Computed values

formula & space group & method & remark & result \\
\hline
Zr$_{3}$Fe$_{4}$Sn$_{4}$ & Pnma, No. 62 & r²SCAN & - & largest atomic moment 2.77 μB; magnetisation 0.00 T; size of the spin polarisation at Fermi level 0.00 %; lead of parallel spins over the best other order -56 meV per magnetic atom \\
Mn$_{3}$CoP$_{3}$ & Pm, No. 6 & r²SCAN+rVV10 & - & largest atomic moment 3.05 μB; magnetisation 0.48 T; size of the spin polarisation at Fermi level 17 %; lead of parallel spins over the best other order -80 meV per magnetic atom \\
KCr$_{3}$O$_{8}$ & C2/m, No. 12 & HSE06 & - & largest atomic moment 2.37 μB; magnetisation 0.00 T; lead of parallel spins over the best other order -7 meV per magnetic atom \\
TbFe3B2 & P6/mmm & r²SCAN & 4f moments left out & largest atomic moment 2.31 μB; magnetisation 0.00 T; size of the spin polarisation at Fermi level 0.00 %; lead of parallel spins over the best other order -39 meV per magnetic atom \\
Pt$_{2}$MnAl & I4/mmm, No. 139 & r²SCAN & - & largest atomic moment 3.97 μB; magnetisation 0.88 T; size of the spin polarisation at Fermi level 15 %; lead of parallel spins over the best other order 53 meV per magnetic atom \\
FeCoSi & Pnma, No. 62 & r²SCAN & - & largest atomic moment 2.61 μB; magnetisation 1.21 T; size of the spin polarisation at Fermi level 46 %; lead of parallel spins over the best other order 41 meV per magnetic atom \\
TlV$_{4}$S$_{8}$ & R3m, No. 160 & r²SCAN & the magnetic order is undecided & largest atomic moment 1.25 μB; magnetisation 0.00 T; lead of parallel spins over the best other order 0.0 meV per magnetic atom \\
CoGaSe$_{3}$ & C2/c, No. 15 & r²SCAN+rVV10 & - & largest atomic moment 2.22 μB; magnetisation 0.00 T; lead of parallel spins over the best other order -123 meV per magnetic atom \\
BiFe$_{2}$SbO$_{8}$ & Imm2, No. 44 & r²SCAN+U & - & largest atomic moment 3.99 μB; magnetisation 0.00 T; lead of parallel spins over the best other order -102.5 meV per magnetic atom \\
Ni$_{6}$MoO$_{8}$ & Fm$\bar{3}$m, No. 225 & r²SCAN+U & - & largest atomic moment 1.67 μB; magnetisation 0.16 T; lead of parallel spins over the best other order -86 meV per magnetic atom \\